DFT results

Within r2SCAN+rVV10, TlAlO4H2 (No. 7) is found to have a magnetic moment of 0.00 μB per formula unit.

EuMg2Ag (Cmcm) was studied in r2SCAN (remark: other calculations of this phase find no net moment), where its magnetic moment equals 7.30 μB per formula unit.

In3Mg2As3Te2 (No. 44) was studied in r2SCAN+rVV10, where its magnetic moment equals 0.00 μB per formula unit.

Within r2SCAN+U, MnCuCa2O5 (No. 47) is found to have a magnetic moment of 0.00 μB per formula unit.

Zn2La6O6Te2Se3 (No. 119) was studied in r2SCAN, where its magnetic moment equals 0.00 μB per formula unit.

Within r2SCAN, zinc metavanadate (ZnV2O6) (No. 2) is found to have a magnetic moment of 0.00 μB per formula unit.

Mn3B (No. 11) was studied in r2SCAN, where its magnetic moment equals 2.9 μB per formula unit.

Within HISS, CrAl3 (I4/mmm) (remark: not the ground state) is found to have a magnetic moment of 3.06 μB per formula unit.